Experimentally, Pd3Pb (Pm-3m) has a = 4.022 Å (ordered Cu3Au type). When Pd3Pb in Pm-3m is calculated with PBE0, the a-axis lattice constant is 4.065 angstrom.
When V6Cu3Ag in Amm2 (biaxially strained by -2% in the (100) plane) is calculated with r2SCAN, the a-axis lattice constant is 4.367 angstrom, the cell parameter along the b axis is 4.215 angstrom, the lattice parameter c is 13.94 angstrom, the crystal density is 7.820 g/cm³, the average distance from each atom to its closest neighbor is 2.500 angstrom and the minimum distance from Ag to its nearest neighbors is 2.503 angstrom.